Task: estimate the PBE0@PBE result for gallium monophosphide (-0.75% (001) biaxial strain).
Answer: calculated band gap 2.82 eV
In the lab, unstrained GaP (sphalerite, F-43m) shows a band gap of 2.24 eV (298 K).

Task: estimate the GFN1-xTB (tight binding) result for SiGe [P-6m2].
Answer: calculated band gap 0.26 eV
Measurements on Si0.5Ge0.5 (alloy, amorphous) find an optical gap of 1.45 eV (film, hydrogenated a-Si,Ge:H, about 50 at.% Ge, glow discharge, Tauc plot).

Q: What does evGW0 give for WIn₆O₁₂ [R-3]?
A: The calculated band gap is 3.89 eV.

Task: estimate the r2SCAN+SOC result for Ti₂ZrHf₃N₆ [P-1] (-0.8% (001) biaxial strain).
Answer: calculated band gap 0.00 eV

Task: estimate the GW (G0W0 from r2SCAN) result for Rh₂SrO₄ [Pmmn].
Answer: calculated band gap 2.79 eV

Task: estimate the HSE result for antifluorite dilithium sulfide [Fm-3m] (+1.5% shear deformation between [110] and [001]).
Answer: calculated band gap 4.33 eV

Task: estimate the r²SCAN result for SnCaSrO₄ [P2₁].
Answer: calculated band gap 3.64 eV

Task: estimate the PBE0 result for TiZrSn₂O₆ [R3m].
Answer: calculated band gap 3.89 eV

Task: estimate the PBE0@PBE result for wurtzite CdS [P63mc].
Answer: calculated band gap 2.83 eV
In the lab, it shows a band gap of 2.42 eV (hexagonal).

Q: What does r²SCAN give for GaInCa [Pnma]?
A: The calculated band gap is 0.00 eV.

Task: estimate the HSE result for LaAlH6 [R-3m].
Answer: calculated band gap 3.36 eV

Task: estimate the GGA-PBE result for Rh₅CeAs₃ [Cmcm].
Answer: calculated band gap 0.00 eV